Calculated properties

Task: estimate the DFT-PBE result for tantalum nitride (space group #109).
Answer: volume of the conventional unit cell (Z = 4) 87.54 Å³ and volume per atom 10.94 Å³

Q: What does r²SCAN+D3(BJ) give for C6H2Br2N2O (space group #19)?
A: The volume of the conventional unit cell (Z = 4) is 729.7 Å³ and the volume per atom is 14.03 Å³.

Task: estimate the DFT-PBEsol result for MgCo6Si6 (space group P6/mmm).
Answer: volume of the conventional unit cell (13 atoms) 150.4 Å³

Task: estimate the SevenNet-l3i5 (machine-learned potential) result for CsRuO3 (space group #166).
Answer: volume of the conventional unit cell (hexagonal axes) 523.9 Å³ and number of formula units Z 6

Q: What does DFT-PBEsol give for Sr2VSe4 (space group #139)?
A: The volume of the conventional unit cell (Z = 2) is 353.4 Å³.

Task: estimate the DFT-r2SCAN result for NbVWMo (space group F-43m).
Answer: volume of the conventional unit cell (Z = 4) 250.1 Å³

Task: estimate the DFT-PBEsol result for SnSiO4 (space group #65).
Answer: volume of the conventional unit cell 119.1 Å³ and number of formula units Z 2

Q: What does DFT-r2SCAN give for CuGaSi2 (space group #65)?
A: The volume of the conventional unit cell is 2701 Å³ and the number of formula units Z is 40.

Q: What does PET-MAD-S 1.6 (machine-learned potential) give for CaPbAl4Te8 (space group #89)?
A: The volume of the conventional unit cell (Z = 1) is 451.8 Å³.

Task: estimate the r²SCAN+rVV10 result for Pd3InAs3 (space group #31).
Answer: volume of the conventional unit cell (28 atoms) 514.4 Å³

Q: What does DFT-HSE06 give for Ca3Zn2As4 (space group #12)?
A: The volume of the conventional unit cell (Z = 2) is 404.4 Å³.

Task: estimate the rev-vdW-DF2 result for W2SSe3 (space group #156).
Answer: volume of the conventional unit cell (6 atoms) 119.5 Å³

Q: What does B3LYP give for V2AlC MAX phase (space group P63/mmc)?
A: The volume of the conventional unit cell is 95.60 Å³ and the number of formula units Z is 2.

Q: What does r²SCAN+rVV10 give for Fr3RhO3 (space group #11)?
A: The volume of the conventional unit cell is 370.9 Å³, the number of atoms in the cell is 14 and the volume per atom is 26.49 Å³.

Q: What does DFT-PBEsol give for BaLaN (space group #129)?
A: The volume of the conventional unit cell is 180.9 Å³, the number of atoms in the cell is 6 and the volume per atom is 30.15 Å³.

Task: estimate the DFT-r2SCAN result for Pt3Au2Cu (space group P-3m1).
Answer: volume of the conventional unit cell (6 atoms) 92.63 Å³

Task: estimate the HSE12 result for Zr2TaAu2 (space group #139).
Answer: volume of the conventional unit cell (Z = 2) 193.9 Å³

Q: What does DFT-PBEsol give for L12 Pt3Ga (space group #221)?
A: The volume of the conventional unit cell is 58.83 Å³, the number of atoms in the cell is 4 and the volume per atom is 14.71 Å³.

Q: What does DFT-r2SCAN give for RbMnO2 (space group P-62c)?
A: The volume of the conventional unit cell is 519.1 Å³, the number of formula units Z is 6 and the volume per atom is 21.63 Å³.

Q: What does EAM (force field) give for Zr2Co2Al (space group #71)?
A: The volume of the conventional unit cell (10 atoms) is 166.4 Å³ and the volume per atom is 16.64 Å³.

Q: What does HISS give for half-Heusler CoNbSb (space group F-43m)?
A: The volume of the conventional unit cell (Z = 4) is 203.4 Å³ and the volume per atom is 16.95 Å³.

Q: What does r²SCAN+rVV10 give for Na2F (space group #166)?
A: The volume of the conventional unit cell (hexagonal axes) is 171.1 Å³ and the number of atoms in the cell is 9.

Task: estimate the DFT-r2SCAN result for bismuth oxide (space group #63).
Answer: volume of the conventional unit cell 309.4 Å³ and number of atoms in the cell 20

Task: estimate the DFT-PBE result for Sn3Si2C3 (space group #38).
Answer: volume of the conventional unit cell 296.6 Å³, number of formula units Z 2 and volume per atom 18.54 Å³